{"formula": "Y2CF2", "sg": "P-3m1", "xc": "r2SCAN meta-GGA", "unit cell volume [Å³]": 73.55, "number of formula units Z": 1}
{"formula": "PdC", "sg": "P-3", "xc": "r2SCAN+rVV10", "unit cell volume (48 atoms) [Å³]": 576.0}
{"formula": "MoReB4", "sg": "P-6m2", "xc": "r2SCAN meta-GGA", "unit cell volume [Å³]": 55.68, "number of formula units Z": 1, "volume per atom [Å³]": 9.280}
{"formula": "Fe2Pt3Al", "sg": "C2/m", "xc": "r2SCAN meta-GGA", "unit cell volume [Å³]": 168.4, "number of formula units Z": 2}
{"formula": "Pb2SnS3", "sg": "P-3m1", "xc": "DFT (PBE)", "unit cell volume [Å³]": 157.7, "number of atoms in the cell": 6, "volume per atom [Å³]": 26.29}
{"formula": "Rb2Bi4Se7", "sg": "P2_1/m", "xc": "r2SCAN meta-GGA", "unit cell volume (26 atoms) [Å³]": 848.4}
{"formula": "Ca3Sc3Sn2TaO14", "sg": "P321", "xc": "r2SCAN meta-GGA", "unit cell volume [Å³]": 323.2, "number of formula units Z": 1}
{"formula": "Sn2AlTaO6", "sg": "P4/mmm", "xc": "DFT (PBE)", "unit cell volume [Å³]": 123.4, "number of formula units Z": 1}
{"formula": "Mg2SnGeN4", "sg": "Pmn2_1", "xc": "r2SCAN meta-GGA", "unit cell volume [Å³]": 204.0, "number of atoms in the cell": 16}
{"formula": "C8H6N2O2Te4", "sg": "P-1", "xc": "rVV10", "unit cell volume (Z = 1) [Å³]": 322.1}
{"formula": "magnesium oxide", "sg": "F-43m", "xc": "PET-OMat-S (machine-learned potential)", "unit cell volume [Å³]": 98.31, "number of atoms in the cell": 8}
{"formula": "scandium(III) telluride", "sg": "R-3", "xc": "r2SCAN meta-GGA", "unit cell volume (hexagonal axes) [Å³]": 920.3, "number of atoms in the cell": 30, "volume per atom [Å³]": 30.68}
{"formula": "FeCoPtNi", "sg": "Pmm2", "xc": "EAM (force field)", "unit cell volume (4 atoms) [Å³]": 46.69}
{"formula": "CsSbSe2", "sg": "R-3m", "xc": "r2SCAN+rVV10", "unit cell volume (hexagonal axes, 12 atoms) [Å³]": 386.2}
{"formula": "CaPdSi3", "sg": "I4mm", "xc": "DFT (PBEsol)", "unit cell volume (10 atoms) [Å³]": 173.1, "volume per atom [Å³]": 17.31}
{"formula": "ScAgCr2O8", "sg": "I-4m2", "xc": "MACE-MPA-0 (machine-learned potential)", "unit cell volume (24 atoms) [Å³]": 313.1}
{"formula": "NaCuSe", "sg": "P4/nmm", "xc": "PET-MAD-S 1.6+D3(BJ) (machine-learned potential)", "unit cell volume [Å³]": 107.7, "number of atoms in the cell": 6, "volume per atom [Å³]": 17.96}
{"formula": "CdZnO2", "sg": "R3m", "xc": "DFT (PBEsol)", "unit cell volume (hexagonal axes) [Å³]": 167.0, "number of formula units Z": 3, "volume per atom [Å³]": 13.92}
{"formula": "Ge3N2O3", "sg": "Cmcm", "xc": "Hartree-Fock+SOC", "remark": "doubtful: it relaxed to a cell whose proportions differ from the given one's by over 8%", "unit cell volume [Å³]": 338.5, "number of formula units Z": 4}
{"formula": "ZnHg5Te6", "sg": "P31m", "xc": "r2SCAN meta-GGA", "unit cell volume (Z = 1) [Å³]": 411.8, "volume per atom [Å³]": 34.32}
{"formula": "Cs2NbTeS2", "sg": "C2/m", "xc": "r2SCAN+rVV10", "unit cell volume (24 atoms) [Å³]": 921.6, "volume per atom [Å³]": 38.40}
{"formula": "Sr2CoScO6", "sg": "C2/m", "xc": "r2SCAN+U", "unit cell volume (Z = 4) [Å³]": 476.4, "volume per atom [Å³]": 11.91}
{"formula": "CuAsTe", "sg": "P2_1/c", "xc": "rev-vdW-DF2", "unit cell volume (Z = 4) [Å³]": 291.5, "volume per atom [Å³]": 24.29}
{"formula": "YZrPb", "sg": "P4/nmm", "xc": "r2SCAN meta-GGA", "unit cell volume (6 atoms) [Å³]": 161.3}
{"formula": "Ta10PdPt", "sg": "C2/m", "xc": "PET-OMAD-S (machine-learned potential)", "unit cell volume [Å³]": 410.3, "number of atoms in the cell": 24, "volume per atom [Å³]": 17.10}
{"formula": "Nb3Si2", "sg": "P4/mbm", "xc": "r2SCAN meta-GGA", "unit cell volume (10 atoms) [Å³]": 158.7}
{"formula": "AsSb3Se2Te4", "sg": "Pm", "xc": "PBE+D3(BJ)", "unit cell volume [Å³]": 285.0, "number of formula units Z": 1}
{"formula": "Ca2SeH2", "sg": "I4/mmm", "xc": "MACE-MPA-0 (machine-learned potential)", "unit cell volume [Å³]": 168.0, "number of formula units Z": 2}
{"formula": "Cd7SeTe6", "sg": "R-3m", "xc": "PET-OMAD-S (machine-learned potential)", "unit cell volume (hexagonal axes) [Å³]": 1103, "number of formula units Z": 3}
{"formula": "Sc2Ga3AlN6", "sg": "P2/m", "xc": "SevenNet-l3i5 (machine-learned potential)", "unit cell volume [Å³]": 122.9, "number of formula units Z": 1}
{"formula": "wurtzite beryllium sulfide", "sg": "P6_3mc", "xc": "DFT-LDA", "unit cell volume (4 atoms) [Å³]": 55.58, "volume per atom [Å³]": 13.89}
{"formula": "Rb2Sr2IrO6", "sg": "C2/m", "xc": "r2SCAN meta-GGA", "unit cell volume (22 atoms) [Å³]": 409.0, "volume per atom [Å³]": 18.59}